Computed values

We ran HSE06 on rhombohedral YKS2 [R3m, #160] and found that its volume of the unit cell (hexagonal axes) is 313.2 Å³ and its number of formula units Z is 3.
When rhombohedral Ru11Mo [R32, #155] is calculated with PET-MAD-S 1.6 (machine-learned potential), the volume of the unit cell (hexagonal axes) is 492.8 Å³ and the number of formula units Z is 3.
We ran r²SCAN on trigonal Sn6Cu5Pd [P-3m1, #164] and found that its volume of the unit cell (12 atoms) is 226.0 Å³.
We ran r²SCAN on hexagonal AuCa6Sb2 [P-62m, #189] and found that its volume of the unit cell is 273.9 Å³ and its number of formula units Z is 1.
When tetragonal AlGa2InSb4 [I-4, #82] is calculated with LDA, the volume of the unit cell is 466.4 Å³, the number of formula units Z is 2 and the volume per atom is 29.15 Å³.
We ran PBEsol on cubic ordered Al0.25Ga0.75N [P-43m, #215] and found that its volume of the unit cell (8 atoms) is 89.10 Å³ and its volume per atom is 11.14 Å³.
We ran PBEsol on orthorhombic HgMg2O3 [Cmcm, #63] and found that its volume of the unit cell is 273.1 Å³, its number of atoms in the cell is 24 and its volume per atom is 11.38 Å³.
When hexagonal GaNiLu [P-6m2, #187] is calculated with PBEsol, the volume of the unit cell (3 atoms) is 50.83 Å³.
When hexagonal PtSi [P63/mmc, #194] is calculated with r²SCAN, the volume of the unit cell is 63.32 Å³, the number of formula units Z is 2 and the volume per atom is 15.83 Å³.
When trigonal Ga3PdSc2 [P3m1, #156] is calculated with r²SCAN+SOC, the volume of the unit cell is 107.9 Å³, the number of formula units Z is 1 and the volume per atom is 17.99 Å³.
We ran MS2 on orthorhombic Al3InP3Sb [Pmm2, #25] and found that its volume of the unit cell is 189.6 Å³, its number of atoms in the cell is 8 and its volume per atom is 23.70 Å³.
We ran PBE on NaNiRuB2 [F222] and found that its volume of the unit cell is 535.6 Å³ and its number of atoms in the cell is 40.
When Mg2CdZnSeS3 [Cm] is calculated with r²SCAN, the volume of the unit cell is 372.7 Å³ and the number of formula units Z is 2.
We ran PET-OMat-S (machine-learned potential) on orthorhombic CoLaC2 [Amm2, #38] and found that its volume of the unit cell is 109.2 Å³ and its number of atoms in the cell is 8.
When hexagonal Cs2W3O12Te [P63, #173] is calculated with HSE06, the volume of the unit cell is 594.4 Å³ and the number of formula units Z is 2.
We ran r²SCAN on tetragonal GaCd2NaO4 [I-42m, #121] and found that its volume of the unit cell is 232.3 Å³, its number of formula units Z is 2 and its volume per atom is 14.52 Å³.
When trigonal SnMoZrSe6 [P3m1, #156] is calculated with rev-vdW-DF2, the volume of the unit cell is 213.3 Å³, the number of formula units Z is 1 and the volume per atom is 23.70 Å³.
We ran r²SCAN+D3(BJ) on orthorhombic Y2S3 [Pnma, #62] and found that its volume of the unit cell is 426.1 Å³ and its number of formula units Z is 4.
We ran HSE06 on hexagonal Cd3SSeTe [P63mc, #186] and found that its volume of the unit cell (Z = 2) is 357.6 Å³.
We ran r²SCAN on NbMoS3 [P6322] and found that its volume of the unit cell (Z = 4) is 347.8 Å³ and its volume per atom is 17.39 Å³.
When tetragonal InTlAs2 [P4/mmm, #123] is calculated with PBE, the volume of the unit cell (4 atoms) is 105.6 Å³.
When monoclinic In4AlGa5As8Bi2 [C2, #5] is calculated with PET-OMat-S (machine-learned potential), the volume of the unit cell is 1118 Å³ and the number of formula units Z is 2.
We ran r²SCAN on Hg2Zn4SeTe5 [P3m1] and found that its volume of the unit cell is 357.2 Å³ and its number of formula units Z is 1.
When orthorhombic Ga3Li2AsTe4 [Cmc21, #36] is calculated with r²SCAN+rVV10, the volume of the unit cell (Z = 4) is 1110 Å³.
We ran r²SCAN on trigonal VWSi3C5 [P3m1, #156] and found that its volume of the unit cell is 111.0 Å³ and its number of atoms in the cell is 10.
When trigonal Ga2SbPAs2 [P3m1, #156] is calculated with PBEsol, the volume of the unit cell is 294.1 Å³ and the number of formula units Z is 2.
When orthorhombic Al3Co [Cmcm, #63] is calculated with PET-OMAD-S (machine-learned potential), the volume of the unit cell (Z = 4) is 214.4 Å³ and the volume per atom is 13.40 Å³.
When triclinic TaNaOH3 [P-1, #2] is calculated with PBE, the volume of the unit cell (Z = 2) is 141.3 Å³.
We ran PET-OMAD-S (machine-learned potential) on Zr2SiGe [Pmmm] and found that its volume of the unit cell is 72.24 Å³ and its number of formula units Z is 1.
When cubic TiSnF6 [Fm-3m, #225] is calculated with optB86b-vdW, the volume of the unit cell is 620.5 Å³, the number of atoms in the cell is 32 and the volume per atom is 19.39 Å³.
When OsPtP4 [P21/c] is calculated with r²SCAN, the volume of the unit cell (12 atoms) is 190.1 Å³ and the volume per atom is 15.84 Å³.
When tetragonal GaPt2CaSi [P4/nmm, #129] is calculated with r²SCAN+D3(BJ)-ATM, the volume of the unit cell (10 atoms) is 177.5 Å³.